Compound; Space group; observed; Method; Result
tetragonal AgTi3; P4/nmm; -; r2SCAN; "shear modulus 39.5 GPa; Young's modulus 106 GPa; Poisson ratio 0.34; density 6.06 g/cm³; hydrostatic bulk modulus 112 GPa; universal anisotropy index 2.1"
monoclinic NiCa2TeO6; P21/c; -; r2SCAN+U; "shear modulus 74 GPa; Young's modulus 190 GPa"
Sc3MnPd2; Pmmm; -; r2SCAN; "shear modulus 40.8 GPa; Young's modulus 107 GPa; Poisson ratio 0.31; density 6.13 g/cm³; hydrostatic bulk modulus 94.3 GPa; universal anisotropy index 0.13"
tetragonal Rh5Ca2B2Sb; P4/mbm; -; r2SCAN; "shear modulus 60.2 GPa; Young's modulus 160 GPa; Poisson ratio 0.33; density 8.41 g/cm³; hydrostatic bulk modulus 158 GPa; universal anisotropy index 0.47"
Sc4PtAu3; Pmm2; -; r2SCAN; "shear modulus 19.5 GPa; Young's modulus 55.2 GPa; Poisson ratio 0.42; density 10.2 g/cm³; hydrostatic bulk modulus 109 GPa; universal anisotropy index 20"
tetragonal Zn2Fe6C; P4/mmm; -; r2SCAN; shear modulus 45 GPa
monoclinic Al3AgY3; C2/m; -; r2SCAN; "shear modulus 40.5 GPa; Young's modulus 102 GPa; Poisson ratio 0.26; density 4.55 g/cm³; hydrostatic bulk modulus 71.1 GPa; universal anisotropy index 0.19"
BaIn2P2; P21/m; -; r2SCAN+rVV10; "shear modulus 29.5 GPa; Young's modulus 73.2 GPa; Poisson ratio 0.24; density 5.24 g/cm³; hydrostatic bulk modulus 44.8 GPa; universal anisotropy index 0.92"
orthorhombic Sb5Se; Imm2; -; r2SCAN+rVV10; "shear modulus 18 GPa; Young's modulus 48 GPa"
tetragonal SnGaSe2; I4/mcm; -; r2SCAN+rVV10; "shear modulus 14.7 GPa; Young's modulus 39.2 GPa; Poisson ratio 0.34; density 5.51 g/cm³; hydrostatic bulk modulus 40.3 GPa; universal anisotropy index 1.4"
monoclinic In2Ba8P; C2/m; -; r2SCAN; "shear modulus 5.2 GPa; Young's modulus 13.7 GPa; Poisson ratio 0.31; density 3.82 g/cm³; hydrostatic bulk modulus 11.6 GPa; universal anisotropy index 1.3"
RbCeNiS3; Cmcm; -; r2SCAN+rVV10; "shear modulus 22.2 GPa; Young's modulus 54.9 GPa; Poisson ratio 0.24; density 4.27 g/cm³; hydrostatic bulk modulus 31.5 GPa; universal anisotropy index 2.3"
tetragonal Ag2SrF11; I4/mcm; -; r2SCAN; "shear modulus 19.4 GPa; Young's modulus 51.1 GPa; Poisson ratio 0.31; density 3.93 g/cm³; hydrostatic bulk modulus 43.8 GPa; universal anisotropy index 0.62"
ZrCuGeAs; P4/nmm; -; r2SCAN; "shear modulus 77.3 GPa; Young's modulus 193 GPa; Poisson ratio 0.25; density 7.54 g/cm³; hydrostatic bulk modulus 126 GPa; universal anisotropy index 0.16"
orthorhombic SnCu6Ge; Pmm2; -; r2SCAN; "shear modulus 47 GPa; Young's modulus 126 GPa"
collinsite (Ca2Mg(PO4)2·2H2O); -; density 2.955 g/cm³ (collinsite, single crystal, calculated from X-ray cell); r2SCAN; "shear modulus 52.2 GPa; Young's modulus 131 GPa; Poisson ratio 0.25; density 2.97 g/cm³; hydrostatic bulk modulus 87.5 GPa; universal anisotropy index 0.27"
monoclinic Bi4Gd4CaO13; C2/m; -; r2SCAN; "shear modulus 17 GPa; Young's modulus 45 GPa"
hexagonal Ga2Co3Y; P6/mmm; -; r2SCAN; "shear modulus 58.4 GPa; Young's modulus 153 GPa; Poisson ratio 0.31; density 7.57 g/cm³; hydrostatic bulk modulus 131 GPa; universal anisotropy index 0.06"
tetragonal TiHoGe; P4/nmm; -; r2SCAN; "shear modulus 61 GPa; Young's modulus 151 GPa"
orthorhombic IrCa2B10; Pbam; -; r2SCAN; "shear modulus 118 GPa; Young's modulus 288 GPa; Poisson ratio 0.22; density 4.63 g/cm³; hydrostatic bulk modulus 173 GPa; universal anisotropy index 0.68"
Mg2TaN3; Cmc21; -; r2SCAN; "shear modulus 57.5 GPa; Young's modulus 150 GPa; Poisson ratio 0.31; density 5.70 g/cm³; hydrostatic bulk modulus 126 GPa; universal anisotropy index 0.66"
rhombohedral K3CO3F; R-3c; -; r2SCAN; "shear modulus 15.8 GPa; Young's modulus 41.1 GPa; Poisson ratio 0.30; density 2.55 g/cm³; hydrostatic bulk modulus 34.4 GPa; universal anisotropy index 0.21"
orthorhombic CrMg2SrN4; Pmn21; -; r2SCAN; "shear modulus 45.1 GPa; Young's modulus 119 GPa; Poisson ratio 0.32; density 3.72 g/cm³; hydrostatic bulk modulus 106 GPa; universal anisotropy index 1.5"
Ag3OF; C2/m; -; r2SCAN; "shear modulus 10.7 GPa; Young's modulus 30.8 GPa; Poisson ratio 0.43; density 8.00 g/cm³; hydrostatic bulk modulus 76.9 GPa; universal anisotropy index 1.2"